Computed values

DFT-r2SCAN gives Mn2Li3Au3 (Pmmm, orthorhombic) (remark: not the ground state) a net magnetic moment of 8.60 μB/formula unit. rSCAN predicts that monoclinic CrCl3 has a total spin moment of 3.0 μB/formula unit. r2SCAN+rVV10 gives NaBi(IO3)4 (Cc) a total spin moment of 0.00 μB per formula unit. DFT-r2SCAN predicts that FePtF6 (R-3, rhombohedral) has a magnetic moment of 4.0 μB per formula unit. DFT-r2SCAN predicts that TiCu2Au (Pmmn) (remark: the magnetic order is undecided) has a magnetic moment per formula unit of 0.00 μB. r2SCAN+U predicts that RbCoFeF6 (P-1) has a net magnetisation per formula unit of 0.00 μB. DFT-r2SCAN predicts that FeCo3S8 (R-3, rhombohedral) has a magnetic moment per formula unit of 2.97 μB. DFT-r2SCAN predicts that Ti3Sn2O10 (P-421m, tetragonal) has a magnetic moment per formula unit of 0.00 μB. DFT-r2SCAN predicts that Fe5Te4 (I4/m, tetragonal) (remark: other calculations of this phase find no net moment) has a net magnetisation per formula unit of 13.62 μB. DFT-r2SCAN gives Cs2AuIn (Cmcm, orthorhombic) (remark: the magnetic order is undecided) a magnetic moment of 0.41 μB/formula unit. DFT-r2SCAN gives Y2CoIr2 (Immm, orthorhombic) a total magnetic moment per formula unit of 0.00 μB. DFT-PBEsol predicts that NbCu2 (Fd-3m, cubic) (remark: doubtful; another spin order may be lower) has a net magnetic moment of 0.72 μB per formula unit. DFT-HSE06 gives K2Zn3SiAs4 (C222, orthorhombic) a net moment per formula unit of 0.00 μB. DFT-r2SCAN predicts that Co2PdPt2 (Cmmm, orthorhombic) has a total spin moment of 5.23 μB per formula unit. DFT-r2SCAN gives ZrIr5AuAl3 (I4/mmm) a magnetic moment of 0.00 μB/formula unit. DFT-r2SCAN predicts that Mg2IrAg (Fm-3m, cubic) has a magnetic moment of 0.00 μB/formula unit.